We ran r²SCAN on the Co(2p) photoemission peak of CoSc2Si2 (space group C2/m) (reference: CoTe2, in space group 164) and found that its binding energy relative to the Fermi level is 778.19 eV, its core-level shift (CLS) is 0.13 eV, its initial-state term of the binding energy shift ΔEB is 0.36 eV and its screening contribution to the core-level shift is -0.24 eV.

When the Ge(3d) photoemission peak of ordered TiGe0.125Si0.875 (space group P-1) (reference: germanium, in space group 227) is calculated with r²SCAN, the binding energy relative to the Fermi level is 28.70 eV, the core-level shift (CLS) is -0.66 eV, the initial-state term of the binding energy shift ΔEB is -0.43 eV and the screening contribution to the core-level shift is -0.23 eV.

We ran r²SCAN on the S(2p) photoemission peak of Hf2S (space group P63/mmc) (reference: 2H-TaS2, in space group 194) and found that its binding energy relative to the Fermi level is 163.18 eV, its core-level shift (CLS) is 2.37 eV, its initial-state term of the binding energy shift ΔEB is 2.06 eV and its screening contribution to the core-level shift is 0.31 eV.

We ran r²SCAN on the Al(2p) photoemission peak of D022 Al3V (reference: aluminium, in space group 225) and found that its binding energy relative to the Fermi level is 72.27 eV, its core-level shift (CLS) is -0.43 eV, its initial-state term of the binding energy shift ΔEB is -0.78 eV and its screening contribution to the core-level shift is 0.35 eV.